Simulation summary

## K3Mn2GeCl9 [P-3m1]
r²SCAN+U+rVV10 results
in-plane electron effective mass m*ab: 0.54 m_e
electron effective mass along c: 1.0 m_e

## Fr2KPdF6 [I4/mmm]
r²SCAN shifted to the HSE06 gap results
direct absorption edge (α = 1 μm⁻¹): 3.45 eV
calculated energy difference ΔE (absorption onset minus band gap): 0.53 eV
direct absorption edge (α = 10 μm⁻¹): 5.95 eV
optical absorption coefficient for vertical transitions at a wavelength of 589 nm: 0.00 per μm
ideal solar cell efficiency for a 0.5 μm thick absorber with direct absorption only: 0.9 %